Computed values

With DFT-PBEsol, we obtain for AlCo4Ti3 [Im-3m] a total magnetic moment per atom of 0.3 μB per atom.
With DFT (LDA), we obtain for the (11-20) surface of Co3FePd2 [P3m1] (6.5 Å thin film) a total magnetic moment per atom of 1.5 μB per atom.
Calculations on KNdSe2 [R-3m] with DFT-r2SCAN (remark: not the ground state; doubtful: the cell isn't fully relaxed) yield a total magnetic moment per atom of 0.8 μB per atom.
With DFT-r2SCAN, we obtain for Cr6CN3 [R3] a total magnetic moment per atom of 0.0 μB per atom.